Simulation summary

r2SCAN meta-GGA run on orthorhombic ZrNbAs (space group No. 59) finished: formation energy = -0.9 eV per atom
r2SCAN+rVV10 run on tetragonal Fr5AuO2Te (space group No. 123) finished: hole mass (in the ab plane) = 1.4 m_e, hole mass (along c) = 24 m_e
r2SCAN meta-GGA run on orthorhombic Ca6Zn5Ga (space group No. 65) finished: formation energy = -0.3 eV per atom
r2SCAN meta-GGA run on orthorhombic CaLu2O4 (space group No. 62) finished: electronic permittivity = 4.00, ionic permittivity = 25.6, refractive index = 2.00, birefringence = 0.061, reflectance below the gap = 0.111, electronic polarisability = 11.0 Å³ per formula unit
HSE06 + SOC run on orthorhombic Na2CrO4 (sodium chromate) (space group No. 63), conduction-band electrons finished: Seebeck coefficient at 900 K (doping 1e+18 per cm³) = -838 μV/K, Seebeck coefficient at 900 K (doping 1e+19 per cm³) = -640 μV/K, Seebeck coefficient at 900 K (doping 1e+20 per cm³) = -442 μV/K, Seebeck coefficient at 900 K (doping 1e+21 per cm³) = -245 μV/K
r2SCAN+rVV10 run on rhombohedral ZrS2 (zirconium disulfide) (space group No. 166) finished: calculated band gap = 1.0 eV; vs experiment: ZrS2 (C6, P-3m1): band gap = 1.68 eV (indirect)
r2SCAN+U run on Rb2NpBr2Cl4 (space group I4/mmm) finished: electrons per atom (filled shells, Rb 4p) = 6.0, band centre from the valence band top (filled shells, Rb 4p) = -9.36 eV, electrons per atom (filled shells, Np 6d) = 2.2, electrons per atom (filled shells, Np 5f) = 3.8, band centre from the valence band top (filled shells, Np 5f) = -0.68 eV, electrons per atom (filled shells, Br 4p) = 5.4
r2SCAN + SOC run on Co7Ge3 (space group C2/m) finished: spin magnetisation = 1.01 T
r2SCAN meta-GGA run on tetragonal CaPt2As2 (space group No. 129) finished: formation energy = -0.8 eV per atom
r2SCAN+rVV10 run on hexagonal Sc4GaC2Sb (space group No. 187) finished: formation energy = -0.8 eV per atom
r2SCAN meta-GGA run on monoclinic Tl2Mn2TiSe4 (space group No. 12) finished: electron density of states mass = 2.3 m_e, effective density of conduction states at 300 K = 8.8e+19 per cm³, distance to the next conduction band of its spin = 0.11 eV, hole mass = 2.4 m_e, hole density of states mass = 5.8 m_e, effective density of valence states at 300 K = 3.5e+20 per cm³
HSE06+D3 run on orthorhombic GeH3Cl (chlorogermane) (space group No. 36), at 1.5 GPa finished: calculated smallest direct gap = 6.147 eV
LAK run on trigonal Hf2Ti2P (space group No. 164) (remark: doubtful: the average over energy may be far from the value at the Fermi level itself, and can even change the other way) finished: density of states within about 0.2 eV of the Fermi level = 0.790 states/eV per atom
DFT (PBEsol) run on orthorhombic TaMo7 (space group No. 71) finished: density of states within about 0.2 eV of the Fermi level = 0.541 states/eV per atom
r2SCAN+rVV10 shifted to the HSE06 gap run on monoclinic C14H10Cl4 (space group No. 4) finished: onset of direct absorption at 1 per μm = 4.76 eV, calculated onset above band gap = 0.03 eV, onset of direct absorption at 10 per μm = 4.89 eV, direct absorption at 589 nm = 0.00 per μm, efficiency of an ideal solar cell 0.5 μm thick by direct absorption = 0.0 %
r2SCAN+rVV10 run on triclinic C3BiH9 (space group No. 2) finished: electrons per atom (filled shells, H 1s) = 0.7, band centre from the valence band top (filled shells, H 1s) = -5.65 eV
r2SCAN meta-GGA run on cubic MgRu2Si (space group No. 225) (remark: metallic, and in good metals electrons carry most of the heat) finished: bulk over shear modulus = 2.26, longitudinal sound speed = 6.48 km/s, transverse sound speed = 3.42 km/s, mean sound speed = 3.82 km/s, Debye temperature = 482 K, minimum lattice thermal conductivity = 1.3 W/(m K)
DD-RSH-CAM run on wurtzite beryllium telluride (space group No. 186), substitutional F impurity at the Te site (FTe) finished: transition level above valence band (+1/0) = 1.99 eV, transition level below conduction band (+1/0) = 1.16 eV, transition level above valence band (0/-1) = 2.00 eV, transition level below conduction band (0/-1) = 1.15 eV
r2SCAN+rVV10 with HSE06 band edges run on AgBi2Se3Cl (space group P21/m), Se vacancy, site 2e at 0.69 0.25 0.59, in the growth that favours it most (remark: further charges may be stable) finished: formation energy with Fermi level in mid gap = 0.90 eV
r2SCAN meta-GGA run on GaP1−xAsx (x = 0.107) (space group No. 186), random substitutional alloy finished: formation energy = -0.5 eV per atom
r2SCAN meta-GGA run on BaMg4Si3 (space group P4/mmm) finished: shear modulus = 47.9 GPa, Young's modulus = 112 GPa, Poisson ratio = 0.16, density = 2.90 g/cm³, hydrostatic bulk modulus = 55.4 GPa, universal anisotropy index = 0.03
r2SCAN meta-GGA run on Hf2PtSi2 (space group P4/mbm) finished: elastic constant (C11) = 308 GPa, elastic constant (C12) = 127 GPa, elastic constant (C13) = 138 GPa, elastic constant (C33) = 250 GPa, elastic constant (C44) = 123 GPa, elastic constant (C66) = 103 GPa
r2SCAN + SOC run on tetragonal AgGaTe2 (silver gallium telluride) (space group No. 122) (remark: The undoped crystal's own electrons and holes change the coefficient by 10 μV/K or more up to 10¹⁸ per cm³ at 900 K, and the second set's often at heavier doping and lower temperature too. Those values hang on the gap, and on giving electrons and holes the same relaxation time. r2SCAN usually makes a gap too narrow. HSE06 gives these bands a gap of 1.05 eV) finished: undoped Seebeck coefficient (a, 600 K) = -354 μV/K, undoped Seebeck coefficient (a, 900 K) = -225 μV/K, undoped Seebeck coefficient (c, 600 K) = -330 μV/K, undoped Seebeck coefficient (c, 900 K) = -221 μV/K
MS1 run on tetragonal Mg2NiAg (space group No. 123), neutral vacancy on the Ni sublattice (VNi), 32-atom cell, from the pure elements (remark: doubtful: it includes the strain energy of another functional's geometry) finished: formation energy = 0.4 eV
r2SCAN + SOC run on YWC2 (space group Pnma) (remark: The undoped crystal's own electrons and holes change the coefficient by 10 μV/K or more up to 10²¹ per cm³ at 300 K, up to 10²¹ at 600 K and up to 10²¹ at 900 K, and the second set's often at heavier doping and lower temperature too. Those values, of which some even have their sign reversed, hang on the overlap, and on giving electrons and holes the same relaxation time. r2SCAN can close a real gap. HSE06 gives these bands no gap) finished: undoped conductivity over relaxation time (300 K) = 180 ×10¹⁸ per Ω m s, undoped conductivity over relaxation time (600 K) = 180 ×10¹⁸ per Ω m s, undoped conductivity over relaxation time (900 K) = 180 ×10¹⁸ per Ω m s
r2SCAN meta-GGA run on monoclinic K2HfF6 (potassium hexafluorohafnate) (space group No. 15) finished: mean Bader charge (K) = 0.90 e, mean Bader charge (Hf) = 2.92 e, mean Bader charge (F) = -0.79 e
r2SCAN meta-GGA run on orthorhombic TbPd2Si (space group No. 62) (remark: metallic, and in good metals electrons carry most of the heat) finished: bulk over shear modulus = 2.68, longitudinal sound speed = 4.65 km/s, transverse sound speed = 2.32 km/s, mean sound speed = 2.60 km/s, Debye temperature = 298 K, minimum lattice thermal conductivity = 0.77 W/(m K)
r2SCAN+rVV10 run on triclinic C26H38N4O8P2 (space group No. 2) finished: calculated band gap = 3.1 eV
r2SCAN meta-GGA run on monoclinic Ba4PbAt4 (space group No. 12) finished: formation energy = -1.7 eV per atom
r2SCAN+rVV10 run on tetragonal CaYSbTe (space group No. 123) finished: bulk modulus = 54 GPa
r2SCAN meta-GGA run on orthorhombic Zr4NiN2 (space group No. 63) finished: interband ε2 (3 eV) = 13, interband ε2 (5 eV) = 9.2
DFT (PBEsol) run on orthorhombic NaBiZr2O6 (space group No. 44) finished: hole mass (harmonic mean over directions) = 1.677 m_e